{"compound": "cubic diamond (carbon)", "method": "LDA", "cell volume (8 atoms) [Å³]": 44.24, "volume per atom [Å³]": 5.529}
{"compound": "Ti4CoIrAl4", "space_group": "P-1", "method": "GGA-PBEsol", "remark": "doubtful: it relaxed to a cell whose proportions differ from the given one's by over 8%", "cell volume (Z = 1) [Å³]": 147.4}
{"compound": "HfVSb", "space_group": "I4/mmm", "method": "r²SCAN", "cell volume (Z = 4) [Å³]": 231.8}
{"compound": "HfZr2Pd9", "space_group": "P4/mmm", "method": "r²SCAN", "cell volume (Z = 1) [Å³]": 190.9}
{"compound": "Ag2InRhF8", "space_group": "P-1", "method": "r²SCAN+rVV10", "cell volume (Z = 1) [Å³]": 169.2}
{"compound": "Mg3Zr", "space_group": "P4/mmm", "method": "LDA", "cell volume [Å³]": 84.25, "number of atoms in the cell": 4}
{"compound": "EuNi2Ir3", "space_group": "P6/mmm", "method": "r²SCAN", "cell volume [Å³]": 95.40, "number of atoms in the cell": 6}
{"compound": "Ti2Pt9In", "space_group": "P4/mmm", "method": "GGA-PBEsol", "cell volume [Å³]": 182.0, "number of atoms in the cell": 12, "volume per atom [Å³]": 15.16}
{"compound": "ScTiO3", "space_group": "R-3", "method": "r²SCAN+U", "cell volume (hexagonal axes) [Å³]": 336.3, "number of atoms in the cell": 30}
{"compound": "HfNb2SnO8", "space_group": "P-4m2", "method": "MACE-MPA-0 (machine-learned potential)", "cell volume (12 atoms) [Å³]": 141.7}
{"compound": "K2CdMnBr6", "space_group": "P2_1/c", "method": "r²SCAN+U+rVV10", "cell volume [Å³]": 585.2, "number of atoms in the cell": 20}
{"compound": "LaAu3(CN)6·3H2O", "space_group": "P6_3/mcm", "method": "r²SCAN+rVV10", "cell volume (Z = 2) [Å³]": 683.5}
{"compound": "CuMnV2S7", "space_group": "C2", "method": "PET-OMat-S (machine-learned potential)", "cell volume [Å³]": 447.5, "number of formula units Z": 2}
{"compound": "Fe2PtGa", "space_group": "P4/mmm", "method": "r²SCAN", "cell volume [Å³]": 53.68, "number of atoms in the cell": 4}
{"compound": "CoNiCu4", "space_group": "P2/m", "method": "GGA-PBEsol", "cell volume (6 atoms) [Å³]": 65.81}
{"compound": "four-layer Aurivillius strontium bismuth titanate", "space_group": "Cmc2_1", "method": "HSE", "cell volume (Z = 4) [Å³]": 1229}
{"compound": "SnGeSi4N8", "space_group": "Pm", "method": "r²SCAN", "cell volume (14 atoms) [Å³]": 162.3}
{"compound": "C16H14IN3Te2", "space_group": "P1", "method": "rVV10", "cell volume [Å³]": 443.9, "number of formula units Z": 1}
{"compound": "Zr3Mo", "space_group": "Immm", "method": "r²SCAN", "cell volume [Å³]": 168.7, "number of atoms in the cell": 8}
{"compound": "antiperovskite Co3InN", "method": "GGA-PBEsol", "cell volume (5 atoms) [Å³]": 54.83}
{"compound": "In2AlPSb2", "space_group": "Cm", "method": "GGA-PBEsol", "cell volume [Å³]": 352.0, "number of atoms in the cell": 12}
{"compound": "Sr2SI2", "space_group": "P-3m1", "method": "r²SCAN+D3(BJ)", "cell volume [Å³]": 185.4, "number of atoms in the cell": 5, "volume per atom [Å³]": 37.08}
{"compound": "BaPb3", "space_group": "R-3m", "method": "GGA-PBEsol", "cell volume (hexagonal axes, 36 atoms) [Å³]": 1168}
{"compound": "aluminum iodide", "space_group": "P2_1/c", "method": "r²SCANh", "cell volume (Z = 4) [Å³]": 724.8}